First-principles data

Sc2V4O9 (P-3c1) was studied in DFT-HSE06, where its volume of the conventional unit cell equals 318.0 Å³ and its number of atoms in the cell equals 30. half-Heusler TiRhBi was studied in DFT-r2SCAN, where its volume of the conventional unit cell equals 242.6 Å³, its number of atoms in the cell equals 12 and its volume per atom equals 20.22 Å³. Within DFT-r2SCAN, Li4TiS4 (I-42m) is found to have a cell volume of 369.4 Å³ and a number of formula units Z of 2. V2IrRh5 (Amm2) was studied in DFT-PBEsol, where its unit cell volume (Z = 2) equals 212.5 Å³. Within SevenNet-l3i5 (machine-learned potential), MgZnSeTe (R3m) is found to have a unit cell volume (hexagonal axes) of 342.0 Å³ and a number of formula units Z of 3. ScN (P63/mmc) was studied in DFT (LDA), where its unit-cell volume (4 atoms) equals 51.52 Å³. Ru5Rh (P-62m) was studied in PET-MAD-S 1.6 (machine-learned potential), where its unit-cell volume equals 81.32 Å³ and its number of formula units Z equals 1. HfTi2NbSi4 (Pmmm) was studied in MACE-MPA-0 (machine-learned potential), where its volume of the unit cell (8 atoms) equals 125.4 Å³ and its volume per atom equals 15.68 Å³. NaTl-type LiZn (Fd-3m) was studied in DFT-PBEsol, where its unit cell volume (16 atoms) equals 222.5 Å³. Na5Li2Hg (P4/nmm) was studied in DFT-r2SCAN, where its unit cell volume (Z = 2) equals 471.5 Å³. Within DFT (LDA), VCu2 (P6/mmm) is found to have a unit cell volume (Z = 1) of 34.33 Å³. Within MACE-MPA-0 (machine-learned potential), AuGaTe2 (I-42d) is found to have a cell volume of 498.6 Å³ and a number of atoms in the cell of 16. Cs4TaV3N8 (P-4m2) was studied in MACE-MPA-0 (machine-learned potential), where its cell volume V (Z = 1) equals 309.0 Å³ and its volume per atom equals 19.31 Å³. Within DFT-PBE, Ta2Nb3N5 (C2) is found to have a unit cell volume of 218.7 Å³ and a number of formula units Z of 2. zinc-blende BeTe was studied in rVV10, where its unit cell volume (8 atoms) equals 185.0 Å³ and its volume per atom equals 23.13 Å³. PbNi(SeO3)2 (Cmc21) was studied in r²SCAN+U, where its unit-cell volume equals 581.6 Å³ and its number of formula units Z equals 4.